Simulation summary

NbSeTi [P4/nmm] by r2SCAN+rVV10 → ΔE_hull 19 meV atom⁻¹, E_coh 5.66 eV/atom, Fermi-level density of states 0.54 per eV per atom, Sommerfeld parameter γ from the bare DOS at E_F 3.81 mJ/(mol K²), D_calc 6.55 g/cm³